At the anisotropic Eliashberg theory in r2SCAN level, PtPb4 [P4/nbm] shows an anisotropic Eliashberg T_c (r2SCAN) of 3.5 K. Experiment gives it a superconducting temperature of 2.8 K (tetragonal, related to C16).
According to anisotropic Eliashberg theory in r2SCAN, L10 PtHg has an anisotropic Eliashberg T_c (r2SCAN) of 0.0 K.